DFT results

In4GaAlN6 (Cm, no. 8); DFT (PBEsol); volume of the conventional unit cell 330.2 Å³; number of atoms in the cell 24
Ga5N4Sb (R3m, no. 160); PET-MAD-S 1.6 (machine-learned potential); volume of the conventional unit cell (hexagonal axes, Z = 3) 434.8 Å³
Ti3Ag (Pm-3n, no. 223); DFT-LDA; volume of the conventional unit cell 126.5 Å³; number of formula units Z 2; volume per atom 15.81 Å³
NbMo3C4 (Fmm2, no. 42); DFT (PBEsol); volume of the conventional unit cell (32 atoms) 333.9 Å³
NaBaTeF (P4/nmm, no. 129); HSE06 hybrid DFT; volume of the conventional unit cell 221.2 Å³; number of formula units Z 2
Chevrel-phase DyMo6S8; r2SCAN meta-GGA; volume of the conventional unit cell (hexagonal axes, 45 atoms) 816.3 Å³
Mn3Ru2CoAs3 (Amm2); r2SCAN meta-GGA; volume of the conventional unit cell (18 atoms) 255.4 Å³; volume per atom 14.19 Å³
HfZrGe2O8 (I-4m2, no. 119); DFT-LDA; volume of the conventional unit cell 274.1 Å³; number of formula units Z 2; volume per atom 11.42 Å³
Al2Mo4O9 (C2/m, no. 12); r2SCAN+U; volume of the conventional unit cell (30 atoms) 352.8 Å³
Na2PtS2 (Cmc21); HSE06 hybrid DFT; volume of the conventional unit cell 404.0 Å³; number of atoms in the cell 20
PdNiSi2 (Pmn2_1, no. 31); DFT (PBE); volume of the conventional unit cell (8 atoms) 110.3 Å³; volume per atom 13.78 Å³
ScPdCu (Cmcm, no. 63); DFT (PBEsol); volume of the conventional unit cell 191.1 Å³; number of atoms in the cell 12; volume per atom 15.93 Å³
ScHf3Pt2 (Pmc2_1, no. 26); PET-OMat-S (machine-learned potential); volume of the conventional unit cell 245.5 Å³; number of formula units Z 2
K2SrIn (P4/mmm, no. 123); PET-OMat-S (machine-learned potential); volume of the conventional unit cell (Z = 1) 201.4 Å³; volume per atom 50.34 Å³
InAlPAs (P3m1); DFT (PBE); volume of the conventional unit cell (4 atoms) 100.2 Å³
ordered Cs0.5Rb0.5Na2P (Pmm2, no. 25); r2SCAN meta-GGA; volume of the conventional unit cell (8 atoms) 247.5 Å³
tetragonal SrWO4; PET-OMAD-S (machine-learned potential); volume of the conventional unit cell 346.1 Å³; number of atoms in the cell 24
CdHgZnS3 (P3m1, no. 156); DFT (PBEsol); volume of the conventional unit cell (6 atoms) 138.5 Å³
stannite Cu2CdSnSe4 (I-42m); DFT-LDA; volume of the conventional unit cell 377.1 Å³; number of atoms in the cell 16
ordered Ge0.75Sn0.25 (R3m, no. 160); DFT (PBEsol); volume of the conventional unit cell (hexagonal axes) 309.1 Å³; number of atoms in the cell 12; volume per atom 25.76 Å³
U3Si2Ge2 (I4/mmm); MACE-MPA-0 (machine-learned potential); volume of the conventional unit cell 278.0 Å³; number of atoms in the cell 14; volume per atom 19.86 Å³
CdPbCu4O6 (Pmm2, no. 25); r2SCAN meta-GGA; volume of the conventional unit cell (12 atoms) 155.0 Å³
SnSi5C6 (R3); PET-OMat-S (machine-learned potential); volume of the conventional unit cell (hexagonal axes, 36 atoms) 408.9 Å³
36H-SiC (P3m1, no. 156); r2SCAN meta-GGA; volume of the conventional unit cell (Z = 36) 743.9 Å³; volume per atom 10.33 Å³